With r²SCAN+rVV10, we obtain for TlSb (thallium antimonide) (space group #14) a volumetric mass density of 8.45 g/cm3, a cohesion energy of 2.55 eV/atom and a N(EF) of 0.152 per eV per atom. Calculations on V2Pd8Ge (space group Immm) with r2SCAN yield a mean Bader basin volume V_Bader of V of 10.2 Å3, a mean Bader basin volume V_Bader of Pd of 16.7 Å3 and a mean Bader basin volume V_Bader of Ge of 12.0 Å3. Calculations on Pb_Bi in B3 Bi1 F12 (space group #176) with r²SCAN with HSE06 band edges yield a N_unpaired (q = +1) of 0.00, a N_unpaired (q = 0) of 1 and a N_unpaired (q = -1) of 0.00. Calculations on Na3Ca2BiO6 (space group Fddd) with HSE06 yield an electronic part of the relative permittivity (εel) of 3.34, an index of refraction (n) of 1.83, a Δn of 0.075, a reflectance R (hν < Eg) of 0.086 and an electronic dipole polarizability of 16.7 Å³ per formula unit. With r2SCAN, we obtain for FeV2S4 (space group C2/m) an occupation n_3d per Fe atom of 6.2, a Fe 3d-band center vs. EF (occupied states) of -4.38 eV, an occupation n_3d per V atom of 3.7, a V 3d-band center vs. EF (occupied states) of -2.27 eV, an occupation n_3p per S atom of 4.7 and a S 3p-band center vs. EF (occupied states) of -4.03 eV. Calculations on ordered Si₀.₁Ge₀.₉ (space group #119) (-1.6% uniaxial strain along [110]) with PBEsol yield a lowest zone-centre optic mode frequency (negative when imaginary) of 60.74 cm^-1. With r²SCAN+U+rVV10, we obtain for Cl9 Mg2 Mn1 Rb3 (space group #164) an E above hull of 2 meV/atom and a volumetric mass density of 3.02 g/cm3. With r²SCAN+rVV10, we obtain for rhombohedral Bi₂Se₃(0001)/trigonal HfSe₂(0001) a work of separation of 0.231 J/m², a shortest nearest-neighbour distance across the interface of 3.51 Å and an interfacial dipole of 0.00625 eV. Calculations on C1 F2 N2 Sr2 (space group #164) with r²SCAN shifted to the HSE06 gap yield a direct-transition absorption onset at α = 1 × 10⁴ cm⁻¹ of 6.36 eV, a theoretical absorption onset energy minus bandgap of 1.36 eV, a direct-transition absorption onset at α = 10 × 10⁴ cm⁻¹ of 6.53 eV, a linear absorption coefficient (direct transitions, 589 nm) of 0.00 per μm and a theoretical maximum power conversion efficiency of a 0.5 μm thick solar cell from direct absorption of 0.0 %. With r²SCAN shifted to the HSE06 gap, we obtain for As2 Ba1 O8 Sn1 (space group #12) a direct-transition absorption onset at α = 1 × 10⁴ cm⁻¹ of 5.23 eV, a theoretical absorption onset energy minus bandgap of 0.39 eV, a direct-transition absorption onset at α = 10 × 10⁴ cm⁻¹ of 6.23 eV, a linear absorption coefficient (direct transitions, 589 nm) of 0.00 per μm and a theoretical maximum power conversion efficiency of a 0.5 μm thick solar cell from direct absorption of 0.0 %. Calculations on alpha-lithium ferrite with r2SCAN yield a bulk modulus K of 171 GPa. Calculations on Zn2NCl (space group Pna21) with r2SCAN (remark: signs depend on the cell's orientation) yield a SHG coefficient d33 of -6.06 pm/V, a SHG coefficient d32 of 2.94 pm/V and a SHG coefficient d31 of 2.03 pm/V. With GW (G₀W₀@r²SCAN), we obtain for Ba2LaBiO6 (space group C2/m) a theoretical min. direct gap of 3.932 eV. In experiments on it, the optical gap is 1.77 eV (monoclinic double perovskite, powder, diffuse reflectance). With r2SCAN, we obtain for Cs1 K2 O8 P2 Sc1 (space group #164) a Cs-projected mean phonon frequency of 70 cm^-1, a K-projected mean phonon frequency of 133 cm^-1, a Sc-projected mean phonon frequency of 288 cm^-1, a P-projected mean phonon frequency of 643 cm^-1 and an O-projected mean phonon frequency of 472 cm^-1. Calculations on K4 S10 U3 (space group #107) with r²SCAN+rVV10 yield a spin polarization ratio at the Fermi level of -26 %. With r2SCAN, we obtain for Ca2MgAsP (space group Cmc21) (at 300 K) a phonon thermal conductivity of 3.6 W/(m K), a κL (isotopically pure) of 3.6 W/(m K), a κ_lat (grain size 100 nm) of 2.5 W/(m K), a lattice thermal diffusivity of 2.3 mm²/s, a volumetric heat capacity at constant volume of 1.56 MJ/(m³ K) and a mode-heat-capacity-weighted average anharmonic linewidth as a percentage of frequency of 1.2. With r2SCAN, we obtain for Al3 Sc2 Ti1 (space group #74) an electric field gradient (EFG) Vzz at titanium nuclei of -0.76 ×10²¹ V/m², a ηQ(Ti) of 0.53, a Ti quadrupolar coupling constant CQ (absolute value) of 4.53 MHz and a highest-frequency Ti NQR line of 0.942 MHz. With r2SCAN, we obtain for Hf3 Rh4 Zn1 (space group #166) a ħω_p of 4.57 eV, a r.m.s. Fermi speed of 4.12 ×10⁵ m/s, a bulk resistivity × electron mean free path of 10.5 ×10⁻¹⁶ Ω m², a minimum plasma frequency of 4.54 eV, a largest principal plasma frequency of 4.58 eV and a ρλ product along the best axis of 10.2 ×10⁻¹⁶ Ω m². With r²SCAN+DMFT at 600 K with a fixed double counting, we obtain for C6 Mo1 Ti5 (space group #12) a relative DMFT spectral weight of the magnetic ions at the poorer gap edge (taken as 0 for no gap or a gap set by a wide band) of 0.00 %. With r2SCAN, we obtain for K1 Li1 Sn1 (space group #139) an electric field gradient (EFG) Vzz at potassium nuclei of 0.49 ×10²¹ V/m², a ηQ(K) of 0.00, a K quadrupolar coupling constant CQ (absolute value) of 0.714 MHz, a highest-frequency K NQR line of 0.357 MHz, an electric field gradient (EFG) Vzz at lithium nuclei of 0.22 ×10²¹ V/m² and a ηQ(Li) of 0.82. With r2SCAN, we obtain for In2 Pd9 Zn1 (space group #123) a shear modulus of 33.5 GPa, an E of 94.2 GPa, a transverse contraction ratio of 0.40, a volumetric mass density of 11.2 g/cm3, a bulk modulus of 164 GPa and an AU of 4.4. Calculations on Al2 Cs1 I8 In1 (space group #148) with r²SCAN+rVV10 yield a minimum Al–I interatomic distance of 2.54 Å, a minimum In–I interatomic distance of 3.44 Å and a minimum Cs–I interatomic distance of 4.06 Å. Calculations on As2 Hf1 Ti2 Zr1 (space group #63) with AM05 (remark: doubtful: it includes the strain energy of another functional's geometry) yield a ΔEf of -1.01 eV/atom. With r2SCAN, we obtain for Ba1 Eu2 O10 Si3 (space group #11) an electron effective mass of 38.00 m_0.